crystal  space group  system  method  remark  result
La3RhO7  Cmcm  -  r2SCAN meta-GGA  -  average rhodium spin moment with its induced spin polarisation included 2 Bohr magnetons
LaIrO3  Pnma  -  r²SCAN + SOC  The undoped crystal's own electrons and holes change the coefficient by 10 μV/K or more up to 10¹⁹ per cm³ at 900 K, and the second set's often at heavier doping and lower temperature too. Those values hang on the gap, and on giving electrons and holes the same relaxation time. r2SCAN usually makes a gap too narrow. HSE06 gives these bands a gap of 2.16 eV  Seebeck coefficient S (undoped, DOS scattering, 600 K) 184 uV/K; Seebeck coefficient S (undoped, DOS scattering, 900 K) 54 uV/K
BaAs2Te4  Fdd2  -  r²SCAN+rVV10 shifted to the HSE06 gap  -  calculated E_onset − E_g 0.32 eV; direct optical absorption onset E_onset at 10 μm⁻¹ 1.62 eV; coefficient of direct absorption for 589 nm light 27 per μm; ideal PCE at 0.5 μm absorber thickness (direct transitions only) 20.9 %
Ti5Co4Al  P4/mmm  (110) plane strained biaxially by -3%  DFT (PBEsol)  doubtful  magnetic moment 0.21 μ_B/atom
Rb2Pb2Pt2O7  P-1  -  r2SCAN meta-GGA  -  lattice thermal conductivity κ_a at 300 K from r2SCAN BTE calculations 4.20 W/m-K; b-axis lattice thermal conductivity at 300 K from the Boltzmann transport equation with r2SCAN 0.94 W/m-K; lattice thermal conductivity along [001] at 300 K obtained by solving the BTE with r2SCAN force constants 1.25 W/m-K; Λ at κ_cum/κ_L = 0.5 (r2SCAN phonon BTE, 300 K) 12.0 nm; directionally averaged lattice thermal conductivity κ_l at 300 K for a monoisotopic composition (Peierls–Boltzmann equation, r2SCAN) 2.11 W/m-K; r2SCAN BTE 4ph share of heat-carrying phonon scattering at T = 300 K 10.3 %
CaCuF4  I41/a  -  r²SCAN+U  -  V_zz(Ca) 0.63 ×10²¹ V/m²; Ca quadrupolar asymmetry parameter η_Q 0.00; absolute value of eQV_zz/h at the calcium nucleus 0.620 MHz; highest pure quadrupole resonance frequency of calcium 0.133 MHz; V_zz(Cu) -22.7 ×10²¹ V/m²; Cu quadrupolar asymmetry parameter η_Q 0.00
ScIr2In  P4/mmm  -  PBEsol + SOC  -  relative increase in electrical resistivity with temperature at 300 K 0.35 % per K; electrical resistivity at 77 K 2.3 μΩ-cm; 300 K resistivity of a 8 nm line along the most conductive of the three axes 19 μΩ-cm; 300 K current-weighted mean free path of conduction electrons 27 nm; transport relaxation time τ_tr (Drude model, 300 K) 44 fs; electronic thermal conductivity from the Wiedemann–Franz law at 300 K 57 W/m-K
K3Mg2Mn4Zn6P9  Cm  -  r2SCAN meta-GGA  -  site magnetic moment (max.) 3.96 Bohr magnetons; net magnetization 0.00 T; energy gain of the FM state over the most stable alternative spin configuration -174.1 meV per magnetic atom
Sc4Au3Ga  R-3m  -  r2SCAN meta-GGA  -  11 component of the elastic stiffness tensor in Voigt notation 170 GPa; 12 component of the elastic stiffness tensor in Voigt notation 83.7 GPa; 13 component of the elastic stiffness tensor in Voigt notation 70.5 GPa; 33 component of the elastic stiffness tensor in Voigt notation 180 GPa; 44 component of the elastic stiffness tensor in Voigt notation 36.4 GPa; 14 component of the elastic stiffness tensor in Voigt notation -16.4 GPa
β-Al0.5Ga1.5O3/β-Al0.75Ga1.25O3 on β-Al0.75Ga1.25O3(010)  -  -  a dielectric-dependent hybrid + SOC  -  conduction-band offset (β-Al0.75Ga1.25O3 minus β-Al0.5Ga1.5O3) 0.298 eV; calculated band gap of β-Al0.5Ga1.5O3 5.624 eV; calculated band gap of β-Al0.75Ga1.25O3 5.973 eV
Ba2Zr3O8  C2/m  -  HSE06 hybrid DFT  -  minimum interatomic distance 2.053 Å
In8Sn2Bi  C2/m  -  r2SCAN meta-GGA  -  absorptive part of the interband relative permittivity at 0.5 eV 180; absorptive part of the interband relative permittivity at 0.75 eV 122; absorptive part of the interband relative permittivity at 1 eV 90; absorptive part of the interband relative permittivity at 1.25 eV 59; absorptive part of the interband relative permittivity at 1.5 eV 38; absorptive part of the interband relative permittivity at 2 eV 20
La6SbPO6  Cm  -  HSE06 hybrid DFT  -  lattice parameter a 13.76 Å; unit-cell edge length b 4.019 Å; lattice parameter c 12.29 Å; ρ 6.020 g cm⁻³; mean nearest-neighbor separation 2.471 Å; β (conventional cell) 118.6 deg
LaLuAl2O6  P4/mmm  at a pressure of 12 GPa  DFT (PBEsol)  doubtful  hole eff. mass (directional harmonic avg.) 0.842 mₑ
CaCu4P2  R-3m  -  MACE-MPA-0 (machine-learned potential)  without LO-TO splitting  top zone-centre optical mode 270 cm^-1
Rb2Na3TlI6  C2/m  -  r²SCAN+rVV10  -  volume 39.1 A^3/atom